{"compound": "MoSn3Ba4O12", "space_group": "I4/mmm, no. 139", "method": "r2SCAN+U", "electron effective mass mn* (density of states) [m_e]": 5.8, "effective density of states at the conduction band edge at 300 K [per cm³]": 3.5e+20, "splitting between the lowest CB and the next like-spin CB [eV]": 0.14, "hole effective mass [m_e]": 6.8, "density-of-states mass md* for holes [m_e]": 8.0, "NV (300 K) [per cm³]": 5.7e+20}
{"compound": "cubic perovskite BaNbO3", "space_group": "Pm-3m", "method": "r2SCAN+rVV10", "compression modulus [GPa]": 190}
{"compound": "C4H6O4Zn", "space_group": "P21/c", "method": "r2SCAN+rVV10", "compression modulus [GPa]": 11}
{"compound": "Y4SrSe6", "space_group": "Cmcm, no. 63", "method": "r2SCAN+rVV10", "(ρλ)_max (worst transport axis) [×10⁻¹⁶ Ω m²]": 437}
{"compound": "Zn2RbCs3Cl8", "space_group": "P-3m1, no. 164", "method": "r2SCAN+rVV10", "principal component of the electric field gradient at the rubidium site [×10²¹ V/m²]": -3.83, "η of the EFG at Rb": 0.00, "abs(CQ) for Rb [MHz]": 12.4, "maximum rubidium nuclear quadrupole resonance (NQR) frequency [MHz]": 6.18, "principal component of the electric field gradient at the zinc site [×10²¹ V/m²]": -3.56, "η of the EFG at Zn": 0.00}
{"compound": "Hf3Sr2O8", "space_group": "C2/m, no. 12", "system": "Sr-site Tm, defect formation energy minimized over growth conditions", "method": "r2SCAN with HSE06 band edges", "remark": "further charges may be stable", "E_form (EF at midgap) [eV]": -1.02}
{"compound": "Cu2NiSr", "space_group": "R3m, no. 160", "method": "r2SCAN meta-GGA", "modulus of rigidity (G) [GPa]": 29.7, "modulus of elasticity in tension [GPa]": 77.7, "Poisson's ratio": 0.31, "ρ [g/cm^3]": 5.96, "incompressibility K [GPa]": 65.7, "elastic anisotropy index Aᵁ": 3.6}
{"compound": "P63/mmc Cr2AlC(0001) on Pmc21 InGaN2(010) [wurtzite (10-10)]", "method": "r2SCAN+rVV10", "remark": "this method failed a lab check: work of separation", "work of separation W_sep [J/m^2]": 3.14}
{"compound": "W(110) coating on Sn-ended CaSnO3(010)", "method": "r2SCAN+rVV10 with HSE06 band edges", "remark": "the interface didn't stay intact", "n-type Schottky barrier height [eV]": 0.55}
{"compound": "HfMnSr2O6", "space_group": "I4/m, no. 87", "system": "for T = 600 K", "method": "r2SCAN+U", "frequency at 50% cumulative lattice thermal conductivity for 100 nm grains [cm^-1]": 160, "frequency at 90% cumulative lattice thermal conductivity for 100 nm grains [cm^-1]": 413}
{"compound": "Heusler InAu2Tm", "method": "r2SCAN meta-GGA", "modulus of rigidity (G) [GPa]": 24.6, "modulus of elasticity in tension [GPa]": 68.5, "Poisson's ratio": 0.39, "ρ [g/cm^3]": 13.8, "incompressibility K [GPa]": 108, "elastic anisotropy index Aᵁ": 2.2}
{"compound": "CuBa2TeO6", "space_group": "Cmc21, no. 36", "method": "r2SCAN+U", "modulus of rigidity (G) [GPa]": 52}
{"compound": "NbRaRbS4", "space_group": "P21/m, no. 11", "method": "HSE06 hybrid DFT", "calculated energy band gap [eV]": 3.2}
{"compound": "Ti5Sr2Ba3O15", "space_group": "C2/m, no. 12", "system": "geometry optimized with r2SCAN", "method": "LC-ωPBE", "calculated energy band gap [eV]": 8.5, "experimental value": "Ba0.6Sr0.4TiO3 (alloy, Pm-3m): optical gap = 3.1 eV (ceramic, UV-vis absorption)"}
{"compound": "GaCr2N MAX phase", "method": "r2SCAN meta-GGA", "Re(ε) at 633 nm": 1.8, "imaginary part of the relative permittivity at 633 nm": 22}
{"compound": "cation-ordered rock-salt lithium orthoniobate", "system": "O-site F, Wyckoff position 24g (0.12, 0.12, 0.64)", "method": "r2SCAN with HSE06 band edges", "(1+/0) CTL above the VBM [eV]": 4.47, "(0/1-) CTL above the VBM [eV]": 4.79}